Computed values

| Crystal | Symmetry | Case | Functional | Remark | Result |
|---|---|---|---|---|---|
| Ta2NiS5 | Cmcm | electrons | HSE06+SOC | - | largest ratio of power factor to scattering time at 300 K 21 ×10¹⁰ W/(m K² s); largest ratio of power factor to scattering time at 600 K 34 ×10¹⁰ W/(m K² s); largest ratio of power factor to scattering time at 900 K 47 ×10¹⁰ W/(m K² s) |
| TeSe2 | R-3m | electrons | HSE06+SOC | - | largest ratio of power factor to scattering time at 300 K 1.1 ×10¹⁰ W/(m K² s); largest ratio of power factor to scattering time at 600 K 6.0 ×10¹⁰ W/(m K² s); largest ratio of power factor to scattering time at 900 K 15 ×10¹⁰ W/(m K² s) |
| YHfSbO6 | P-31c | electrons | r2SCAN+SOC | - | largest ratio of power factor to scattering time at 300 K 14 ×10¹⁰ W/(m K² s); largest ratio of power factor to scattering time at 600 K 31 ×10¹⁰ W/(m K² s); largest ratio of power factor to scattering time at 900 K 40 ×10¹⁰ W/(m K² s) |
| Ag₂GeS₃ | Imm2, orthorhombic | electrons | HSE06+SOC | - | largest ratio of power factor to scattering time at 300 K 9.4 ×10¹⁰ W/(m K² s); largest ratio of power factor to scattering time at 600 K 24 ×10¹⁰ W/(m K² s); largest ratio of power factor to scattering time at 900 K 39 ×10¹⁰ W/(m K² s) |
| Ga₄S₇Sn | Pc, monoclinic | electrons | r2SCAN+SOC | - | largest ratio of power factor to scattering time at 300 K 5.7 ×10¹⁰ W/(m K² s); largest ratio of power factor to scattering time at 600 K 16 ×10¹⁰ W/(m K² s); largest ratio of power factor to scattering time at 900 K 24 ×10¹⁰ W/(m K² s) |
| BeCdTe₂ | Cm, monoclinic | electrons | r2SCAN+SOC | - | largest ratio of power factor to scattering time at 300 K 16 ×10¹⁰ W/(m K² s); largest ratio of power factor to scattering time at 600 K 50 ×10¹⁰ W/(m K² s); largest ratio of power factor to scattering time at 900 K 90 ×10¹⁰ W/(m K² s) |
| Ba₂O₆SbTb | Fm3̄m, cubic | holes | r2SCAN+SOC | - | largest ratio of power factor to scattering time at 300 K 34 ×10¹⁰ W/(m K² s); largest ratio of power factor to scattering time at 600 K 58 ×10¹⁰ W/(m K² s); largest ratio of power factor to scattering time at 900 K 66 ×10¹⁰ W/(m K² s) |
| Na₅O₆Re | C2/m, monoclinic | holes | r2SCAN+SOC | The holes are so heavy that they may hop rather than move in bands, which the calculation assumes | largest ratio of power factor to scattering time at 300 K 12 ×10¹⁰ W/(m K² s); largest ratio of power factor to scattering time at 600 K 11 ×10¹⁰ W/(m K² s); largest ratio of power factor to scattering time at 900 K 10 ×10¹⁰ W/(m K² s) |
| HgSe₄SnTl₂ | I4̄2m, tetragonal | electrons | HSE06+SOC | - | max. power factor/τ (Seebeck magnitude ≥ 100 μV/K, T = 300 K) 4.8 ×10¹⁰ W/(m K² s) |
| ZrPdSi | Pnma | electrons | r2SCAN+SOC | The undoped crystal's own electrons and holes change the coefficient by 10 μV/K or more up to 10²⁰ per cm³ at 300 K, up to 10²¹ at 600 K and up to 10²¹ at 900 K, and the second set's often at heavier doping and lower temperature too. Those values hang on the overlap, and on giving electrons and holes the same relaxation time. HSE06 gives these bands no gap | largest ratio of power factor to scattering time at 300 K 7.5 ×10¹⁰ W/(m K² s); largest ratio of power factor to scattering time at 600 K 22 ×10¹⁰ W/(m K² s); largest ratio of power factor to scattering time at 900 K 28 ×10¹⁰ W/(m K² s) |
| Al₆O₁₆SSr₄ | I4̄3m, cubic | holes | HSE06+SOC | - | largest ratio of power factor to scattering time at 300 K 5.2 ×10¹⁰ W/(m K² s); largest ratio of power factor to scattering time at 600 K 11 ×10¹⁰ W/(m K² s); largest ratio of power factor to scattering time at 900 K 14 ×10¹⁰ W/(m K² s) |
| CCaN₂ | R3̄m, rhombohedral | holes | HSE06+SOC | - | largest ratio of power factor to scattering time at 300 K 10 ×10¹⁰ W/(m K² s); largest ratio of power factor to scattering time at 600 K 29 ×10¹⁰ W/(m K² s); largest ratio of power factor to scattering time at 900 K 51 ×10¹⁰ W/(m K² s) |